First-principles data

Calculations on Zr5CN4 (R-3m) with r²SCAN yield an interband imaginary permittivity ε″ at 0.5 eV of 50, an interband imaginary permittivity ε″ at 0.75 eV of 11, an interband imaginary permittivity ε″ at 1 eV of 4.3, an interband imaginary permittivity ε″ at 1.25 eV of 2.2, an interband imaginary permittivity ε″ at 1.5 eV of 1.3 and an interband imaginary permittivity ε″ at 2 eV of 0.89.
Calculations on LaScZn2In2 (P3m1) with r²SCAN yield an interband imaginary permittivity ε″ at 3 eV of 14 and an interband imaginary permittivity ε″ at 5 eV of 11.
With r²SCAN, we obtain for pyrite-type palladium diselenide an interband imaginary permittivity ε″ at 0.5 eV of 87, an interband imaginary permittivity ε″ at 0.75 eV of 42, an interband imaginary permittivity ε″ at 1 eV of 21, an interband imaginary permittivity ε″ at 1.25 eV of 13, an interband imaginary permittivity ε″ at 1.5 eV of 9.1 and an interband imaginary permittivity ε″ at 2 eV of 11.
With r²SCAN, we obtain for ordered Mg2.5Zn2.5Pd (Immm) an interband imaginary permittivity ε″ at 0.5 eV of 117, an interband imaginary permittivity ε″ at 0.75 eV of 60, an interband imaginary permittivity ε″ at 1 eV of 33, an interband imaginary permittivity ε″ at 1.25 eV of 25, an interband imaginary permittivity ε″ at 1.5 eV of 23 and an interband imaginary permittivity ε″ at 2 eV of 19.
Calculations on MnPd3Al2 (P4/mmm) with r²SCAN yield an interband imaginary permittivity ε″ at 0.5 eV of 57, an interband imaginary permittivity ε″ at 0.75 eV of 71, an interband imaginary permittivity ε″ at 1 eV of 40, an interband imaginary permittivity ε″ at 1.25 eV of 19, an interband imaginary permittivity ε″ at 1.5 eV of 12 and an interband imaginary permittivity ε″ at 2 eV of 11.
With r²SCAN, we obtain for LaCu2Sn2 (I4/mmm) an interband imaginary permittivity ε″ at 0.5 eV of 12, an interband imaginary permittivity ε″ at 0.75 eV of 24, an interband imaginary permittivity ε″ at 1 eV of 26, an interband imaginary permittivity ε″ at 1.25 eV of 22, an interband imaginary permittivity ε″ at 1.5 eV of 18 and an interband imaginary permittivity ε″ at 2 eV of 16.
With r²SCAN, we obtain for HfMoAg (P4/nmm) an interband imaginary permittivity ε″ at 0.5 eV of 21, an interband imaginary permittivity ε″ at 0.75 eV of 19, an interband imaginary permittivity ε″ at 1 eV of 25, an interband imaginary permittivity ε″ at 1.25 eV of 26, an interband imaginary permittivity ε″ at 1.5 eV of 22 and an interband imaginary permittivity ε″ at 2 eV of 27.
With r2SCAN+rVV10, we obtain for La8Te4SeS3 (R-3m) an interband imaginary permittivity ε″ at 0.5 eV of 89, an interband imaginary permittivity ε″ at 0.75 eV of 32, an interband imaginary permittivity ε″ at 1 eV of 30, an interband imaginary permittivity ε″ at 1.25 eV of 14, an interband imaginary permittivity ε″ at 1.5 eV of 6.7 and an interband imaginary permittivity ε″ at 2 eV of 2.8.
Calculations on Pt4Sn12Bi (Im-3) with r²SCAN yield an interband imaginary permittivity ε″ at 0.5 eV of 141, an interband imaginary permittivity ε″ at 0.75 eV of 104, an interband imaginary permittivity ε″ at 1 eV of 67, an interband imaginary permittivity ε″ at 1.25 eV of 42, an interband imaginary permittivity ε″ at 1.5 eV of 26 and an interband imaginary permittivity ε″ at 2 eV of 19.
Calculations on BaLaIn (P4/nmm) with r²SCAN yield an interband imaginary permittivity ε″ at 0.5 eV of 25, an interband imaginary permittivity ε″ at 0.75 eV of 24, an interband imaginary permittivity ε″ at 1 eV of 28, an interband imaginary permittivity ε″ at 1.25 eV of 26, an interband imaginary permittivity ε″ at 1.5 eV of 20 and an interband imaginary permittivity ε″ at 2 eV of 15.
Calculations on YRh4Ga6 (P-6m2) with r²SCAN yield an interband imaginary permittivity ε″ at 0.5 eV of 81, an interband imaginary permittivity ε″ at 0.75 eV of 70, an interband imaginary permittivity ε″ at 1 eV of 52, an interband imaginary permittivity ε″ at 1.25 eV of 31, an interband imaginary permittivity ε″ at 1.5 eV of 20 and an interband imaginary permittivity ε″ at 2 eV of 17.
Calculations on Ca2NiIn2 (C2/m) with r²SCAN yield an interband imaginary permittivity ε″ at 0.5 eV of 65, an interband imaginary permittivity ε″ at 0.75 eV of 41, an interband imaginary permittivity ε″ at 1 eV of 24, an interband imaginary permittivity ε″ at 1.25 eV of 19, an interband imaginary permittivity ε″ at 1.5 eV of 20 and an interband imaginary permittivity ε″ at 2 eV of 15.
Calculations on Hf2VCo3 (R-3m) with r²SCAN yield an interband imaginary permittivity ε″ at 3 eV of 22 and an interband imaginary permittivity ε″ at 5 eV of 9.1.
With r2SCAN+rVV10, we obtain for Hg3UF6 (P-31m) an interband imaginary permittivity ε″ at 3 eV of 0.33 and an interband imaginary permittivity ε″ at 5 eV of 0.54.
Calculations on La2Pd3Ga2 (Cmcm) with r²SCAN yield an interband imaginary permittivity ε″ at 0.5 eV of 83, an interband imaginary permittivity ε″ at 0.75 eV of 49, an interband imaginary permittivity ε″ at 1 eV of 36, an interband imaginary permittivity ε″ at 1.25 eV of 27, an interband imaginary permittivity ε″ at 1.5 eV of 22 and an interband imaginary permittivity ε″ at 2 eV of 15.
Calculations on ScCoB2 (Pnma) with r²SCAN yield an interband imaginary permittivity ε″ at 0.5 eV of 22, an interband imaginary permittivity ε″ at 0.75 eV of 27, an interband imaginary permittivity ε″ at 1 eV of 26, an interband imaginary permittivity ε″ at 1.25 eV of 30, an interband imaginary permittivity ε″ at 1.5 eV of 31 and an interband imaginary permittivity ε″ at 2 eV of 17.
Calculations on SrAg2GaAl (Imm2) with r²SCAN yield an interband imaginary permittivity ε″ at 0.5 eV of 16, an interband imaginary permittivity ε″ at 0.75 eV of 28, an interband imaginary permittivity ε″ at 1 eV of 27, an interband imaginary permittivity ε″ at 1.25 eV of 20, an interband imaginary permittivity ε″ at 1.5 eV of 24 and an interband imaginary permittivity ε″ at 2 eV of 22.
With r²SCAN, we obtain for LiLaZn2Ge2 (P-3m1) an interband imaginary permittivity ε″ at 0.5 eV of 21, an interband imaginary permittivity ε″ at 0.75 eV of 21, an interband imaginary permittivity ε″ at 1 eV of 18, an interband imaginary permittivity ε″ at 1.25 eV of 19, an interband imaginary permittivity ε″ at 1.5 eV of 26 and an interband imaginary permittivity ε″ at 2 eV of 20.
Calculations on Ti2Pt2Cu2InAl (P-4m2) with r²SCAN yield an interband imaginary permittivity ε″ at 3 eV of 12 and an interband imaginary permittivity ε″ at 5 eV of 13.
With r²SCAN, we obtain for Mg2Zr2Zn15 (R-3m) an interband imaginary permittivity ε″ at 3 eV of 26 and an interband imaginary permittivity ε″ at 5 eV of 6.4.
With r²SCAN, we obtain for Ti2Pd2Au3 (C2/m) an interband imaginary permittivity ε″ at 0.5 eV of 34, an interband imaginary permittivity ε″ at 0.75 eV of 28, an interband imaginary permittivity ε″ at 1 eV of 31, an interband imaginary permittivity ε″ at 1.25 eV of 29, an interband imaginary permittivity ε″ at 1.5 eV of 28 and an interband imaginary permittivity ε″ at 2 eV of 26.
With r²SCAN, we obtain for NbPdAl (I4mm) an interband imaginary permittivity ε″ at 3 eV of 19 and an interband imaginary permittivity ε″ at 5 eV of 10.
With r²SCAN, we obtain for Ti5Zn2C3 (R-3m) an interband imaginary permittivity ε″ at 3 eV of 15 and an interband imaginary permittivity ε″ at 5 eV of 11.
Calculations on CsTl2ZrBr8 (P2/m) with r2SCAN+rVV10 yield an interband imaginary permittivity ε″ at 3 eV of 0.86 and an interband imaginary permittivity ε″ at 5 eV of 1.9.